Calculated properties

tetragonal IrLaGe (space group P4/nmm) / HSE / bulk modulus 68 GPa
monoclinic Cu₃Ag₂Pt (space group P2/m), lattice parameters set to NiAg₂Cu₃ values / GGA-PBEsol / lowest optical phonon at the zone centre (negative if imaginary) 72.02 cm⁻¹
monoclinic Sr₂GeI₂ (space group P2₁/m), temperature: 600, bands: hse06, carriers: holes, doping: 19 / r²SCAN's bands fitted to HSE06's (with spin-orbit coupling) / band gap of the bands used, in HSE06 with spin-orbit coupling 0.59 eV
tetragonal MoSrO₄ / r²SCAN+rVV10 / formation energy -2.81 eV/atom; vs lab value: formation enthalpy -370 kcal/mol (298 K)
Ba2Y2Bi2S (space group I4/mmm) / r²SCAN+rVV10 / nearest neighbours (Y–S) 2.60 Å / nearest neighbours (Ba–S) 3.10 Å / nearest neighbours (Y–Bi) 3.39 Å
monoclinic HgMg₂Se₃ (space group Cc), Se antisite on the Hg site (SeHg) / r²SCAN+rVV10 with HSE06 band edges (remark: further charges may be stable) / zero phonon line (electron capture at charge +1) 1.53 eV / relaxation energy (electron capture at charge +1) 0.68 eV / mean phonon energy (electron capture at charge +1) 23 meV / lower bound on the Huang Rhys factor (electron capture at charge +1) 30.0 / classical barrier to nonradiative capture (electron capture at charge +1) 0.27 eV / emission peak if radiative (electron capture at charge +1) 0.85 eV
tetragonal In₃Hg₂Ag₃Te₈ (space group P4̄) / r²SCAN+rVV10 / elastic constant (C11) 55.0 GPa / elastic constant (C12) 38.9 GPa / elastic constant (C13) 39.2 GPa / elastic constant (C33) 54.3 GPa / elastic constant (C44) 19.4 GPa / elastic constant (C66) 19.4 GPa
LaNi8P24 (space group Pm-3) / r²SCAN / bulk modulus 125 GPa
Ti(0001) bonded to C40-structured TaSi₂(0001) / r²SCAN+rVV10 / spacing 2.14 Å
hexagonal ErPrH₂Cl₄ (space group P6̄m2), Zr-on-Er substitution (ZrEr) / r²SCAN+rVV10 with HSE06 band edges / zero phonon line (hole capture at charge 0) 3.50 eV / relaxation energy (hole capture at charge 0) 0.74 eV / mean phonon energy (hole capture at charge 0) 82 meV / lower bound on the Huang Rhys factor (hole capture at charge 0) 9.0 / classical barrier to nonradiative capture (hole capture at charge 0) 2.59 eV / emission peak if radiative (hole capture at charge 0) 2.76 eV
Mn2Ni3P (space group R-3m) / r²SCAN / unscreened plasma energy of free electrons 3.31 eV / least unscreened plasma energy over polarisations 2.75 eV / lowest plasmon 19.53 eV / sunlight absorbed by an opaque piece 41 % / daylight through a 10 nm film 19 % / width of hyperbolic range 0.00 eV
orthorhombic VRhO₄ (space group Cmcm) / r²SCAN / rms displacement at 298 K (O, a) 0.081 Å / rms displacement at 298 K (O, b) 0.082 Å / rms displacement at 298 K (O, c) 0.080 Å
rhombohedral AlAgMg₆Ba₂ (space group R3̄m) / r²SCAN / states at the Fermi level 0.46 per eV per atom
B2 MnNi (space group Pm-3m) / r²SCAN / shear modulus 70 GPa / Young's modulus 181 GPa
D03-ordered AlFe₃, (111) plane strained biaxially by -2% / EAM (force field) / energy relative to the unstrained cell 9.758 meV/atom / mean in-plane stress, positive in tension -6.396 GPa
CaMn(CO3)2 (space group R-3), (01-12) surface, ending in half a plane of O over half a plane of C2O2, half a plane of O and CaMn, from the bulk band edges / HSE / surface electron affinity 1.81 eV